First-principles data

Rh3Ge [I4/mcm]
functional: DFT (r2SCAN)
ΔE_hull: 41 meV/atom
cohesive energy: 5.36 eV atom⁻¹
density of states at the Fermi level: 0.82 per eV per atom
bare Sommerfeld coefficient: 7.72 mJ/(mol K²)
volumetric mass density: 11.39 g cm⁻³

La12Cu5Al [Immm]
functional: DFT (r2SCAN)
ΔE_hull: 41 meV/atom
cohesive energy: 4.01 eV atom⁻¹
density of states at the Fermi level: 1.16 per eV per atom
bare Sommerfeld coefficient: 49.3 mJ/(mol K²)
volumetric mass density: 6.24 g cm⁻³

Zn₃FeB₆O₁₃ [Cm]
functional: r²SCAN+U, quasi-harmonic to first order, at constant pressure, with the electrons' part, if any
heat capacity at constant pressure at 300 K (r2SCAN+U): 324 J/(mol K)

FrEuZnTe3 [Cmcm]
functional: r²SCAN+rVV10
ΔE_hull: 30 meV/atom
density of states at the Fermi level: 0.52 per eV per atom
bare Sommerfeld coefficient: 7.32 mJ/(mol K²)
volumetric mass density: 6.04 g cm⁻³
energy of formation including the spin-orbit interaction: -1.177 eV atom⁻¹

Sr₂CaAg₄Zn₃ [P4̄m2]
functional: DFT (r2SCAN)
ΔE_hull: 77 meV/atom
cohesive energy: 2.37 eV atom⁻¹
density of states at the Fermi level: 0.52 per eV per atom
bare Sommerfeld coefficient: 12.3 mJ/(mol K²)
volumetric mass density: 5.89 g cm⁻³

FeP₃ [Im3̄]
functional: DFT (r2SCAN)
ΔE_hull: 96 meV/atom
cohesive energy: 3.99 eV atom⁻¹
density of states at the Fermi level: 0.17 per eV per atom
bare Sommerfeld coefficient: 1.56 mJ/(mol K²)
volumetric mass density: 4.19 g cm⁻³

V2O3F [Imma]
functional: r²SCAN+U
phonon contribution to the entropy (T = 50 K): 3.0 J/(mol K)
phonon contribution to the entropy (T = 100 K): 16.2 J/(mol K)
phonon contribution to the entropy (T = 200 K): 57.6 J/(mol K)
phonon contribution to the entropy (T = 298 K): 97.2 J/(mol K)
phonon contribution to the entropy (T = 600 K): 186.0 J/(mol K)
phonon contribution to the entropy (T = 1000 K): 258.6 J/(mol K)

ErTiGe [P4/nmm]
functional: PBEsol+DMFT
Sommerfeld coefficient: 7.356 mJ/(mol K²)